formula; space group; case; theory; remark; result
IrW2V5; I4/mmm; -; r2SCAN meta-GGA; -; mean interband ε2 from 800 to 2500 nm 55
YNiP; P-6m2; -; r2SCAN meta-GGA; -; "mean Bader charge (Y) 1.78 e; mean Bader charge (Ni) -0.53 e; mean Bader charge (P) -1.25 e"
CuCaGe3; P2/m; -; r2SCAN meta-GGA; -; energy of formation -0.31 eV per atom
SnHf3S8; P2/m; sheet, 2-layer slab; rVV10; -; cleavage energy 0.39 J/m²
Co2N; P-31m; -; r2SCAN meta-GGA; -; "states at the Fermi level per eV per atom of its element (Co 3d) 1.21; states at the Fermi level per eV per atom of its element (N 2p) 0.20"
SrCo2Al9; I41/amd; -; r2SCAN meta-GGA; -; "interband ε2 (0.5 eV) 83; interband ε2 (0.75 eV) 42; interband ε2 (1 eV) 37; interband ε2 (1.25 eV) 39; interband ε2 (1.5 eV) 34; interband ε2 (2 eV) 29"
beta-HgS; F-43m; point defect P_S, under the most favorable growth conditions for the defect; r2SCAN+rVV10 with HSE06 band edges; further charges may be stable; "formation energy with Fermi level at valence band top (charge +2) 0.89 eV; formation energy with Fermi level at valence band top (charge +1) 1.07 eV; formation energy with Fermi level at valence band top (charge -1) 1.67 eV"
Pd7Ca2Si4; Pmn21; -; r2SCAN meta-GGA; -; "states at the Fermi level per eV per atom of its element (Ca 3d) 0.27; states at the Fermi level per eV per atom of its element (Pd 4d) 0.19; states at the Fermi level per eV per atom of its element (Si 3p) 0.43"
lithiowodginite (Ta3LiO8); -; -; r2SCAN meta-GGA; -; "electronic permittivity 4.72; ionic permittivity 21.9; refractive index 2.17; birefringence 0.117; reflectance below the gap 0.137; electronic polarisability 18.2 Å³ per formula unit"
1L-PtSe2 on a PdTe2 electrode; -; -; r2SCAN+rVV10 with HSE06 band edges; this method failed a lab check: a barrier's change between two contacts, against spectra; "electron barrier 0.751 eV; hole barrier 0.991 eV"
NaGdI4; P2/m; -; r2SCAN meta-GGA; -; volume 42.3 Å³ per atom
YMg4Ga2; Cmmm; -; r2SCAN meta-GGA; -; "absorption of a small sphere in water (400 to 700 nm) 12 μm²/μm³; absorption of a small sphere in water (700 to 1350 nm) 4.8 μm²/μm³"
Al2GaZnSr; Imm2; -; r2SCAN meta-GGA; -; "plasma frequency 4.72 eV; rms Fermi velocity 8.67 ×10⁵ m/s; resistivity times mean free path 20.7 ×10⁻¹⁶ Ω m²; lowest plasma frequency 3.12 eV; highest plasma frequency 5.36 eV; resistivity times mean free path along best axis 16.8 ×10⁻¹⁶ Ω m²"
CsKLiBi; R3m; -; r2SCAN+rVV10; -; "energy above hull 98 meV/atom; cohesive energy 1.95 eV/atom; density 3.86 g/cm³; formation energy with spin-orbit coupling -0.481 eV/atom"
Cu2Pd5Hf; I4/mmm; -; r2SCAN meta-GGA; metallic, and in good metals electrons carry most of the heat; "bulk over shear modulus 2.67; longitudinal sound speed 4.79 km/s; transverse sound speed 2.39 km/s; mean sound speed 2.68 km/s; Debye temperature 327 K; minimum lattice thermal conductivity 0.89 W/(m K)"
Y2SiO5; P21/c; point defect Cl_O, 4e (0.11, 0.12, 0.94); DD-RSH-CAM; further charges may be stable; "transition level above valence band (+1/-1) 7.07 eV; transition level below conduction band (+1/-1) 1.11 eV"